Calculated properties

[DFT-PBE] β-SrSi2 [I41/amd, tetragonal]: unit cell volume = 275.9 Å³, number of atoms in the cell = 12